Calculated properties

Calculations on PtCu3Zn4 [I4/mmm] with PBEsol, quasi-harmonic to first order, at constant pressure yield a heat capacity at constant pressure at 300 K by PBEsol of 199.2 J/(mol K). With PBEsol, quasi-harmonic to first order, at constant pressure, with the electrons' part, if any, we obtain for NiPb [P63/mmc, no. 194] a heat capacity at constant pressure at 300 K by PBEsol of 50.2 J/(mol K). Calculations on Ba2ClF3 [P4/nmm, no. 129] with PBEsol, quasi-harmonic to first order, at constant pressure yield a heat capacity at constant pressure at 300 K by PBEsol of 145.8 J/(mol K). Calculations on Li2BaHgSb2 [P3m1] with PBEsol, quasi-harmonic to first order, at constant pressure, with the electrons' part, if any yield a heat capacity at constant pressure at 300 K by PBEsol of 147.0 J/(mol K). With PBEsol, quasi-harmonic to first order, at constant pressure, with the electrons' part, if any, we obtain for Dy2MgSi2 [P4/mbm, no. 127] a heat capacity at constant pressure at 300 K by PBEsol of 117.5 J/(mol K). With PBEsol, quasi-harmonic to first order, at constant pressure, with the electrons' part, if any, we obtain for Zr5Pb3Ge [P63/mcm, no. 193] a heat capacity at constant pressure at 300 K by PBEsol of 222.3 J/(mol K). Calculations on Si8BAs [P1, no. 1] with PBEsol, quasi-harmonic to first order, at constant pressure, with the electrons' part, if any yield a heat capacity at constant pressure at 300 K by PBEsol of 196 J/(mol K). Calculations on Y2Ru3Ge5 [Ibam, no. 72] with PBEsol, quasi-harmonic to first order, at constant pressure, with the electrons' part, if any yield a heat capacity at constant pressure at 300 K by PBEsol of 240 J/(mol K). With PBEsol, quasi-harmonic to first order, at constant pressure, with the electrons' part, if any, we obtain for Y4Rh9Ge5 [R-3m] a heat capacity at constant pressure at 300 K by PBEsol of 437 J/(mol K). With PBEsol, quasi-harmonic to first order, at constant pressure, with the electrons' part, if any, we obtain for Zr2CuSb3 [P-4m2, no. 115] a heat capacity at constant pressure at 300 K by PBEsol of 148.8 J/(mol K). Calculations on LiLuS2 [R-3m] with PBEsol, quasi-harmonic to first order, at constant pressure yield a heat capacity at constant pressure at 300 K by PBEsol of 94.8 J/(mol K). With PBEsol, quasi-harmonic to first order, at constant pressure, with the electrons' part, if any, we obtain for TbTl [Pm-3m] a heat capacity at constant pressure at 300 K by PBEsol of 51.6 J/(mol K). With PBEsol, quasi-harmonic to first order, at constant pressure, with the electrons' part, if any, we obtain for half-Heusler LiGaSn a heat capacity at constant pressure at 300 K by PBEsol of 71.7 J/(mol K). With PBEsol, quasi-harmonic to first order, at constant pressure, with the electrons' part, if any, we obtain for SrLu2O4 [Cmcm, no. 63] a heat capacity at constant pressure at 300 K by PBEsol of 149.1 J/(mol K). With PBEsol, quasi-harmonic to first order, at constant pressure, with the electrons' part, if any, we obtain for PaPtSn [F-43m, no. 216] a heat capacity at constant pressure at 300 K by PBEsol of 76.8 J/(mol K). With PBEsol, quasi-harmonic to first order, at constant pressure, with the electrons' part, if any, we obtain for NaZr2TiN4 [Cmmm, no. 65] a heat capacity at constant pressure at 300 K by PBEsol of 158.4 J/(mol K). With PBEsol, quasi-harmonic to first order, at constant pressure, we obtain for KBa2SbO [P4/mmm] a heat capacity at constant pressure at 300 K by PBEsol of 124.5 J/(mol K). Calculations on Zr3AlC2 MAX phase with PBEsol, quasi-harmonic to first order, at constant pressure, with the electrons' part, if any yield a heat capacity at constant pressure at 300 K by PBEsol of 123.0 J/(mol K). Calculations on ScPtGe [Pnma, no. 62] with PBEsol, quasi-harmonic to first order, at constant pressure yield a heat capacity at constant pressure at 300 K by PBEsol of 72.6 J/(mol K). Calculations on β-SbO2 [C2/c, no. 15] with PBEsol, quasi-harmonic to first order, at constant pressure yield a heat capacity at constant pressure at 300 K by PBEsol of 2.35 k_B per atom. In the lab, Sb2O4 (phase not stated) shows a heat capacity of 115 J/(mol K) (298 K). Calculations on ErBO3 [R-3c, no. 167] with PBEsol, quasi-harmonic to first order, at constant pressure yield a heat capacity at constant pressure at 300 K by PBEsol of 83.0 J/(mol K). Calculations on Mo2P3 [P-6m2] with PBEsol, quasi-harmonic to first order, at constant pressure, with the electrons' part, if any yield a heat capacity at constant pressure at 300 K by PBEsol of 104.5 J/(mol K). Calculations on Sc4Ir7Si6 [Im-3m, no. 229] with PBEsol, quasi-harmonic to first order, at constant pressure, with the electrons' part, if any yield a heat capacity at constant pressure at 300 K by PBEsol of 391 J/(mol K). Calculations on LiScHf2N4 [I-4m2, no. 119] with PBEsol, quasi-harmonic to first order, at constant pressure yield a heat capacity at constant pressure at 300 K by PBEsol of 156.8 J/(mol K). Calculations on TiMoP [P-62m, no. 189] with PBEsol, quasi-harmonic to first order, at constant pressure yield a heat capacity at constant pressure at 300 K by PBEsol of 66.9 J/(mol K). With PBEsol, quasi-harmonic to first order, at constant pressure, with the electrons' part, if any, we obtain for SrPd5P3 [Cmcm, no. 63] a heat capacity at constant pressure at 300 K by PBEsol of 216.9 J/(mol K). Calculations on Y2Ir5B4 [Fmmm, no. 69] with PBEsol, quasi-harmonic to first order, at constant pressure, with the electrons' part, if any yield a heat capacity at constant pressure at 300 K by PBEsol of 232 J/(mol K). With PBEsol, quasi-harmonic to first order, at constant pressure, with the electrons' part, if any, we obtain for Rh2Sb [Fm-3m, no. 225] a heat capacity at constant pressure at 300 K by PBEsol of 72.3 J/(mol K). Calculations on Pr2MgAu5Hg2 [R-3m, no. 166] with PBEsol, quasi-harmonic to first order, at constant pressure, with the electrons' part, if any yield a heat capacity at constant pressure at 300 K by PBEsol of 259 J/(mol K). With PBEsol, quasi-harmonic to first order, at constant pressure, with the electrons' part, if any, we obtain for HoBi [Fm-3m, no. 225] a heat capacity at constant pressure at 300 K by PBEsol of 50.0 J/(mol K). Calculations on W2Mo [P-3m1, no. 164] with PBEsol, quasi-harmonic to first order, at constant pressure yield a heat capacity at constant pressure at 300 K by PBEsol of 72.0 J/(mol K). Calculations on LaRh [Pm-3m, no. 221] with PBEsol, quasi-harmonic to first order, at constant pressure, with the electrons' part, if any yield a heat capacity at constant pressure at 300 K by PBEsol of 51.0 J/(mol K).